{"compound": "C1 Co1 Mg1 Ni2", "space_group": "P4/mmm", "method": "PET-OMat-S (machine-learned potential)", "unit cell volume (Z = 1) [Å³]": 54.62}
{"compound": "ω-Ta", "space_group": "P6/mmm", "method": "MACE-MPA-0 (machine-learned potential)", "unit cell volume (3 atoms) [Å³]": 56.19}
{"compound": "Al1 Mo1 Nb1 O7", "space_group": "Cm", "method": "r²SCAN+rVV10", "unit cell volume [Å³]": 751.2, "number of formula units Z": 6, "volume per atom [Å³]": 12.52}
{"compound": "Au1 S3 Sr1 Y1", "space_group": "P2_1/m", "method": "r2SCAN meta-GGA", "unit cell volume (12 atoms) [Å³]": 282.8}
{"compound": "La2 Lu1 O6 Sc1", "space_group": "P2_1/c", "method": "MACE-MPA-0+D3(BJ) (machine-learned potential)", "unit cell volume [Å³]": 276.0, "number of atoms in the cell": 20}
{"compound": "Pd3 Pt4 Rh1", "space_group": "I4/mmm", "method": "DFT (PBE)", "unit cell volume (Z = 2) [Å³]": 244.2}
{"compound": "cesium aluminum molybdate", "space_group": "P-3m1", "method": "r2SCAN meta-GGA", "unit cell volume (12 atoms) [Å³]": 217.6, "volume per atom [Å³]": 18.13}
{"compound": "La3Co2Ni4", "space_group": "C2/m", "method": "r2SCAN meta-GGA", "unit cell volume (Z = 2) [Å³]": 350.1}
{"compound": "dicobalt boride", "space_group": "I4/mcm", "method": "r2SCAN meta-GGA", "unit cell volume (Z = 4) [Å³]": 103.2, "volume per atom [Å³]": 8.600}
{"compound": "In3 Pd4 Sr2", "space_group": "Cmce", "method": "r2SCAN meta-GGA", "unit cell volume [Å³]": 787.7, "number of atoms in the cell": 36, "volume per atom [Å³]": 21.88}
{"compound": "AgAlPbTe4", "space_group": "I-4", "method": "MACE-MPA-0 (machine-learned potential)", "unit cell volume [Å³]": 498.0, "number of atoms in the cell": 14}
{"compound": "Ba6Pd5O15", "space_group": "R32", "method": "vdW-DF2", "unit cell volume (hexagonal axes) [Å³]": 1300, "number of formula units Z": 3}
{"compound": "Ge1 Hg2 Si1 Te2", "space_group": "Pm", "method": "DFT-LDA", "unit cell volume [Å³]": 146.3, "number of formula units Z": 1, "volume per atom [Å³]": 24.38}
{"compound": "Pt2AgAu", "space_group": "R-3m", "method": "r2SCAN meta-GGA", "unit cell volume (hexagonal axes) [Å³]": 194.0, "number of formula units Z": 3}
{"compound": "Al1 Ga1 Li2 Se4", "space_group": "I-4", "method": "r2SCAN meta-GGA", "unit cell volume [Å³]": 372.2, "number of formula units Z": 2}
{"compound": "A15 niobium-germanium", "method": "PET-OMat-S (machine-learned potential)", "unit cell volume (Z = 2) [Å³]": 138.3, "volume per atom [Å³]": 17.29}
{"compound": "Al1 Dy2 Fe1", "space_group": "P6_3cm", "method": "DFT (PBE)", "unit cell volume (24 atoms) [Å³]": 509.0}
{"compound": "C1 Hf1 Zr1", "space_group": "Pmn2_1", "method": "PET-OMat-S (machine-learned potential)", "unit cell volume [Å³]": 100.8, "number of atoms in the cell": 6}
{"compound": "Cd2PI", "space_group": "P3m1", "method": "PET-OMAD-S (machine-learned potential)", "unit cell volume [Å³]": 123.8, "number of atoms in the cell": 4}
{"compound": "Al3 Nb1 Ni3 Ti1", "space_group": "R3m", "method": "DFT (PBEsol)", "unit cell volume (hexagonal axes, 24 atoms) [Å³]": 323.0}
{"compound": "Na3Sn2ClF6", "space_group": "R-3c", "method": "BLYP", "unit cell volume (hexagonal axes, Z = 6) [Å³]": 1407}
{"compound": "Mo2 N3 V1", "space_group": "R32", "method": "SevenNet-l3i5 (machine-learned potential)", "unit cell volume (hexagonal axes) [Å³]": 175.4, "number of formula units Z": 3}
{"compound": "stannite CuZn2InS4", "space_group": "I-42m", "method": "HSE06+D3", "unit cell volume [Å³]": 318.9, "number of formula units Z": 2}
{"compound": "B2 Mg1 Mn2", "space_group": "I4/mmm", "method": "MACE-MPA-0 (machine-learned potential)", "unit cell volume (Z = 2) [Å³]": 104.7, "volume per atom [Å³]": 10.47}